Computed values

Formula & Symmetry & Method & Result \\
\hline
BaSrTe$_{2}$ & R-3m, rhombohedral & HSE06 & unit cell volume (hexagonal axes) 486.3 Å³; number of atoms in the cell 12 \\
GaAlNP & P3m1, trigonal & SOGGA11 & conventional cell volume 121.1 Å³; number of atoms in the cell 8 \\